Calculated properties

| Crystal | Space group | System | Functional | Remark | Result |
|---|---|---|---|---|---|
| PtSi<sub>2</sub>Y<sub>2</sub> | P4/mbm | - | r2SCAN | - | reflectivity for light of wavelength 450 nm 50 %; reflectivity for light of wavelength 550 nm 49 %; reflectivity for light of wavelength 633 nm 51 %; reflectivity for light of wavelength 650 nm 50 % |
| a-ZrO<sub>2</sub> with a largely disordered LuTa metal gate | - | - | r2SCAN | a learned potential made the glass | metal work function after separation from the dielectric 3.251 eV; rigid work of separation 5.022 J/m^2 |
| Al<sub>2</sub>Bi<sub>2</sub>InP | P3m1 | - | HSE06 | - | average DOS within approximately ±0.2 eV of the Fermi level 0.056 states/eV per atom |
| FORh | Pmmn | - | r²SCAN+rVV10 | - | bulk modulus K 91 GPa |
| Ag2SbBS4 | Pmn21 | - | r²SCAN shifted to the HSE06 gap | - | n<sub>a</sub>(589 nm) 4.12; n<sub>b</sub>(589 nm) 2.86; RI at 589 nm (along c) 3.23 |
| Y3CrPt12 | P4/mmm | - | r2SCAN | - | bulk modulus K 196 GPa |
| InRh<sub>2</sub>Y<sub>2</sub>(011) surface | Immm | outermost layer a half-occupied layer of In, subsurface Rh | r2SCAN | - | surface energy per unit area 1.39 J/m^2 |
| SbPO2F6 | P-1 | - | r²SCAN+rVV10 | - | mass density 3.65 g cm⁻³; decomposition energy (negative if stable) -27 meV atom⁻¹; cohesive energy 4.24 eV/atom |
| AuInS | P2<sub>1</sub>/c | chlorine at the sulfur position, in the growth limit that most favours this defect | r²SCAN with HSE06 band edges | further charges may be stable | charge-state +1 formation energy (E<sub>F</sub> at the VB maximum) -0.19 eV; charge-state 0 formation energy (E<sub>F</sub> at the VB maximum) 1.18 eV; charge-state -1 formation energy (E<sub>F</sub> at the VB maximum) 2.85 eV |
| GaMn<sub>2</sub>Rh<sub>3</sub> | Cmmm | - | r2SCAN | - | mean Bader effective charge Q<sub>B</sub> of Mn 0.84 e; mean Bader effective charge Q<sub>B</sub> of Rh -0.75 e; mean Bader effective charge Q<sub>B</sub> of Ga 0.57 e |
| AuBSe<sub>2</sub> | I-42d | - | DD-r²SCANH | - | calculated minimum direct energy gap 1.518 eV; median optical transition energy 4.846 eV |
| AgAlSe<sub>2</sub> | P-4m2 | (001) biaxial strain, ε<sub>∥</sub> = +1.5%, ε<sub>⊥</sub> = 0 | PBEsol | - | E<sub>strain</sub> 4.139 meV atom⁻¹; half-trace of the in-plane stress tensor (compression negative) 1.812 GPa |